Simulation summary

With r²SCAN, we obtain for HfVFe$_4$ (F$\bar{4}$3m) an interband part of Im ε(ω) at a photon energy of 3 eV of 14 and an interband part of Im ε(ω) at a photon energy of 5 eV of 8.5.
With r²SCAN, we obtain for LuZn$_3$ (Pnma) an interband part of Im ε(ω) at a photon energy of 0.5 eV of 66, an interband part of Im ε(ω) at a photon energy of 0.75 eV of 40, an interband part of Im ε(ω) at a photon energy of 1 eV of 40, an interband part of Im ε(ω) at a photon energy of 1.25 eV of 33, an interband part of Im ε(ω) at a photon energy of 1.5 eV of 30 and an interband part of Im ε(ω) at a photon energy of 2 eV of 20.
With r²SCAN, we obtain for Sc$_2$Pt$_3$In (P$\bar{3}$m1) an interband part of Im ε(ω) at a photon energy of 0.5 eV of 137, an interband part of Im ε(ω) at a photon energy of 0.75 eV of 67, an interband part of Im ε(ω) at a photon energy of 1 eV of 33, an interband part of Im ε(ω) at a photon energy of 1.25 eV of 17, an interband part of Im ε(ω) at a photon energy of 1.5 eV of 10 and an interband part of Im ε(ω) at a photon energy of 2 eV of 6.1.
Calculations on La$_2$NiGa$_7$ (P4mm) with r²SCAN yield an interband part of Im ε(ω) at a photon energy of 3 eV of 17 and an interband part of Im ε(ω) at a photon energy of 5 eV of 7.6.
With r²SCAN, we obtain for La$_2$NiPtC (P4/mmm) an interband part of Im ε(ω) at a photon energy of 3 eV of 9.7 and an interband part of Im ε(ω) at a photon energy of 5 eV of 7.8.
Calculations on Pd$_9$CuIn$_2$ (P4/mmm) with r²SCAN yield an interband part of Im ε(ω) at a photon energy of 3 eV of 10 and an interband part of Im ε(ω) at a photon energy of 5 eV of 5.9.
With r²SCAN, we obtain for Y$_2$Rh$_5$GaB$_2$ (P4/mbm) an interband part of Im ε(ω) at a photon energy of 3 eV of 13 and an interband part of Im ε(ω) at a photon energy of 5 eV of 11.
Calculations on Mg5Rh6Al (Immm) with r²SCAN yield an interband part of Im ε(ω) at a photon energy of 3 eV of 9.4 and an interband part of Im ε(ω) at a photon energy of 5 eV of 5.8.
Calculations on Ti5Mn4Au (P4/mmm) with r²SCAN yield an interband part of Im ε(ω) at a photon energy of 0.5 eV of 64, an interband part of Im ε(ω) at a photon energy of 0.75 eV of 49, an interband part of Im ε(ω) at a photon energy of 1 eV of 40, an interband part of Im ε(ω) at a photon energy of 1.25 eV of 29, an interband part of Im ε(ω) at a photon energy of 1.5 eV of 27 and an interband part of Im ε(ω) at a photon energy of 2 eV of 23.
Calculations on Fe$_3$Rh (P4/mmm) with r²SCAN yield an interband part of Im ε(ω) at a photon energy of 3 eV of 19 and an interband part of Im ε(ω) at a photon energy of 5 eV of 6.9.
With r²SCAN+rVV10, we obtain for Ag$_2$SnTe$_3$ (Imm2) an interband part of Im ε(ω) at a photon energy of 0.5 eV of 6.3, an interband part of Im ε(ω) at a photon energy of 0.75 eV of 8.0, an interband part of Im ε(ω) at a photon energy of 1 eV of 7.2, an interband part of Im ε(ω) at a photon energy of 1.25 eV of 6.9, an interband part of Im ε(ω) at a photon energy of 1.5 eV of 7.7 and an interband part of Im ε(ω) at a photon energy of 2 eV of 4.8.
Calculations on Ta3V8Sn (P3m1) with r²SCAN yield an interband part of Im ε(ω) at a photon energy of 3 eV of 21 and an interband part of Im ε(ω) at a photon energy of 5 eV of 13.
Calculations on TiPd$_4$Cu (C2/m) with r²SCAN yield an interband part of Im ε(ω) at a photon energy of 3 eV of 20 and an interband part of Im ε(ω) at a photon energy of 5 eV of 5.8.
Calculations on FePd4Au3 (P4/mmm) with r²SCAN yield an interband part of Im ε(ω) at a photon energy of 0.5 eV of 38, an interband part of Im ε(ω) at a photon energy of 0.75 eV of 51, an interband part of Im ε(ω) at a photon energy of 1 eV of 56, an interband part of Im ε(ω) at a photon energy of 1.25 eV of 46, an interband part of Im ε(ω) at a photon energy of 1.5 eV of 32 and an interband part of Im ε(ω) at a photon energy of 2 eV of 21.
Calculations on Y$_3$Pt$_5$ (Cmcm) with r²SCAN yield an interband part of Im ε(ω) at a photon energy of 0.5 eV of 55, an interband part of Im ε(ω) at a photon energy of 0.75 eV of 37, an interband part of Im ε(ω) at a photon energy of 1 eV of 32, an interband part of Im ε(ω) at a photon energy of 1.25 eV of 30, an interband part of Im ε(ω) at a photon energy of 1.5 eV of 28 and an interband part of Im ε(ω) at a photon energy of 2 eV of 24.
With r²SCAN, we obtain for Mg$_3$Ag$_2$Al$_4$ (C2/m) an interband part of Im ε(ω) at a photon energy of 0.5 eV of 118, an interband part of Im ε(ω) at a photon energy of 0.75 eV of 107, an interband part of Im ε(ω) at a photon energy of 1 eV of 76, an interband part of Im ε(ω) at a photon energy of 1.25 eV of 58, an interband part of Im ε(ω) at a photon energy of 1.5 eV of 39 and an interband part of Im ε(ω) at a photon energy of 2 eV of 22.
Calculations on Ca$_3$Ta$_3$WN$_8$ (R$\bar{3}$m) with r²SCAN yield an interband part of Im ε(ω) at a photon energy of 3 eV of 7.2 and an interband part of Im ε(ω) at a photon energy of 5 eV of 4.0.
Calculations on SrLaAg$_2$ (P4/mmm) with r²SCAN yield an interband part of Im ε(ω) at a photon energy of 0.5 eV of 36, an interband part of Im ε(ω) at a photon energy of 0.75 eV of 46, an interband part of Im ε(ω) at a photon energy of 1 eV of 23, an interband part of Im ε(ω) at a photon energy of 1.25 eV of 15, an interband part of Im ε(ω) at a photon energy of 1.5 eV of 11 and an interband part of Im ε(ω) at a photon energy of 2 eV of 9.7.
Calculations on Y3PtIn3Ge2 (P-62m) with r²SCAN yield an interband part of Im ε(ω) at a photon energy of 0.5 eV of 27, an interband part of Im ε(ω) at a photon energy of 0.75 eV of 12, an interband part of Im ε(ω) at a photon energy of 1 eV of 14, an interband part of Im ε(ω) at a photon energy of 1.25 eV of 20, an interband part of Im ε(ω) at a photon energy of 1.5 eV of 22 and an interband part of Im ε(ω) at a photon energy of 2 eV of 21.
Calculations on PtCuAuIn (I-4m2) with r²SCAN yield an interband part of Im ε(ω) at a photon energy of 0.5 eV of 43, an interband part of Im ε(ω) at a photon energy of 0.75 eV of 26, an interband part of Im ε(ω) at a photon energy of 1 eV of 17, an interband part of Im ε(ω) at a photon energy of 1.25 eV of 13, an interband part of Im ε(ω) at a photon energy of 1.5 eV of 11 and an interband part of Im ε(ω) at a photon energy of 2 eV of 10.
With r²SCAN, we obtain for SrYPd2 (P4/mmm) an interband part of Im ε(ω) at a photon energy of 3 eV of 6.0 and an interband part of Im ε(ω) at a photon energy of 5 eV of 6.2.
Calculations on In$_{12}$Sn$_6$Bi (R$\bar{3}$m) with r²SCAN yield an interband part of Im ε(ω) at a photon energy of 3 eV of 9.0 and an interband part of Im ε(ω) at a photon energy of 5 eV of 2.1.
With r²SCAN, we obtain for Ti$_{10}$Si$_3$Sb$_3$ (P$\bar{6}$2m) an interband part of Im ε(ω) at a photon energy of 3 eV of 9.6 and an interband part of Im ε(ω) at a photon energy of 5 eV of 11.
With r²SCAN, we obtain for CaPdGa$_6$ (P4/mmm) an interband part of Im ε(ω) at a photon energy of 3 eV of 16 and an interband part of Im ε(ω) at a photon energy of 5 eV of 5.3.
Calculations on ordered LaSe$_{0.2}$S$_{0.8}$ (Immm) with r²SCAN+rVV10 yield an interband part of Im ε(ω) at a photon energy of 3 eV of 2.1 and an interband part of Im ε(ω) at a photon energy of 5 eV of 4.3.
Calculations on Ta$_3$NbC$_2$As$_2$ (P3m1) with r²SCAN yield an interband part of Im ε(ω) at a photon energy of 3 eV of 14 and an interband part of Im ε(ω) at a photon energy of 5 eV of 12.
With r²SCAN, we obtain for Mg6CdIn (P-6m2) an interband part of Im ε(ω) at a photon energy of 0.5 eV of 160, an interband part of Im ε(ω) at a photon energy of 0.75 eV of 106, an interband part of Im ε(ω) at a photon energy of 1 eV of 77, an interband part of Im ε(ω) at a photon energy of 1.25 eV of 52, an interband part of Im ε(ω) at a photon energy of 1.5 eV of 31 and an interband part of Im ε(ω) at a photon energy of 2 eV of 18.
With r²SCAN, we obtain for CaMgCu (P2$_1$/c) an interband part of Im ε(ω) at a photon energy of 0.5 eV of 104, an interband part of Im ε(ω) at a photon energy of 0.75 eV of 63, an interband part of Im ε(ω) at a photon energy of 1 eV of 35, an interband part of Im ε(ω) at a photon energy of 1.25 eV of 22, an interband part of Im ε(ω) at a photon energy of 1.5 eV of 16 and an interband part of Im ε(ω) at a photon energy of 2 eV of 7.9.
Calculations on Pd2PtGe (P4/mmm) with r²SCAN yield an interband part of Im ε(ω) at a photon energy of 3 eV of 18 and an interband part of Im ε(ω) at a photon energy of 5 eV of 6.6.
Calculations on Sr$_2$Pd$_3$Al$_5$ (Ibam) with r²SCAN yield an interband part of Im ε(ω) at a photon energy of 0.5 eV of 97, an interband part of Im ε(ω) at a photon energy of 0.75 eV of 59, an interband part of Im ε(ω) at a photon energy of 1 eV of 42, an interband part of Im ε(ω) at a photon energy of 1.25 eV of 33, an interband part of Im ε(ω) at a photon energy of 1.5 eV of 22 and an interband part of Im ε(ω) at a photon energy of 2 eV of 9.8.
With r²SCAN, we obtain for La$_3$ScAu$_2$ (Ibam) an interband part of Im ε(ω) at a photon energy of 3 eV of 8.4 and an interband part of Im ε(ω) at a photon energy of 5 eV of 5.4.
Calculations on La2Cu2Ga3 (C2/m) with r²SCAN yield an interband part of Im ε(ω) at a photon energy of 0.5 eV of 70, an interband part of Im ε(ω) at a photon energy of 0.75 eV of 46, an interband part of Im ε(ω) at a photon energy of 1 eV of 45, an interband part of Im ε(ω) at a photon energy of 1.25 eV of 33, an interband part of Im ε(ω) at a photon energy of 1.5 eV of 26 and an interband part of Im ε(ω) at a photon energy of 2 eV of 21.